rock-salt KF (100)/cubic CuI (100) was studied in r2SCAN+rVV10 with HSE06 band edges, where its barrier height for holes going from KF to CuI equals -3.34 eV and its barrier height for electrons going from CuI to KF equals 2.50 eV.